Computed values

compound  symmetry  case  functional  remark  result
junction between Zn₀.₉₃₇₅Cd₀.₀₆₂₅Te and ZnS₀.₁₂₅Te₀.₈₇₅, coherently strained to (110)-oriented GaSb  -  -  HSE06 with spin–orbit coupling  -  barrier height for electrons going from Zn₀.₉₃₇₅Cd₀.₀₆₂₅Te to ZnS₀.₁₂₅Te₀.₈₇₅ -0.240 eV; barrier height for holes going from Zn₀.₉₃₇₅Cd₀.₀₆₂₅Te to ZnS₀.₁₂₅Te₀.₈₇₅ 0.033 eV; theoretical band gap of Zn₀.₉₃₇₅Cd₀.₀₆₂₅Te 1.912 eV; theoretical band gap of ZnS₀.₁₂₅Te₀.₈₇₅ 1.704 eV
C₁₄H₁₈N₂O  P1̄, triclinic  -  r²SCAN+rVV10  -  electric field gradient V_zz at O -13.9 ×10²¹ V/m²; electric field gradient asymmetry η at the oxygen nucleus 0.35; absolute value of the nuclear quadrupole coupling constant of oxygen 8.61 MHz; maximum oxygen nuclear quadrupole resonance (NQR) frequency 2.52 MHz
AgGaGeSe₄  I4̄, tetragonal  conduction electrons  HSE06 with spin–orbit coupling  -  maximum power factor divided by relaxation time at room temperature with a Seebeck coefficient magnitude of at least 100 μV/K 1.9 ×10¹⁰ W/(m K² s); maximum power factor divided by relaxation time at 600 K with a Seebeck coefficient magnitude of at least 100 μV/K 19 ×10¹⁰ W/(m K² s)
ordered Sb₂Se₂.₂₅S₀.₇₅  P1̄, triclinic  holes  r²SCAN with spin–orbit coupling  The undoped crystal's own electrons and holes change the coefficient by 10 μV/K or more up to 10¹⁸ per cm³ at 900 K, and the second set's often at heavier doping and lower temperature too. Those values hang on the gap, and on giving electrons and holes the same relaxation time. r2SCAN usually makes a gap too narrow. In the DFT code and without spin-orbit coupling, HSE06 gives these bands a gap of 1.48 eV  maximum S²σ/τ at room temperature 9.3 ×10¹⁰ W/(m K² s); maximum S²σ/τ at 600 K 15 ×10¹⁰ W/(m K² s); maximum S²σ/τ at 900 K 18 ×10¹⁰ W/(m K² s)
LuSF  R-3m  -  r2SCAN  -  ω_max 511 cm⁻¹; mean phonon frequency 220 cm⁻¹; Θ_D from the first moment of the phonon DOS 422 K; width of the widest forbidden frequency range between phonon bands 0 cm⁻¹; E_ZPE 40.9 meV/atom; heat capacity per unit mass at constant volume and 298 K 0.296 J/g·K
Mo₆SrTe₆  P6̄, hexagonal  -  r²SCAN+rVV10  -  electronic DOS at the Fermi energy 0.15 per eV per atom
LuNbN2  P63/mmc  -  HSE06  -  θ_D from elastic constants 623.0 K
RbHg5Cl11  C2/m  -  r²SCAN+rVV10  -  E_above_hull 0.0 meV/atom; energy of cohesion 2.15 eV per atom; density 5.35 g/cc; energy of formation including the spin-orbit interaction -1.032 eV per atom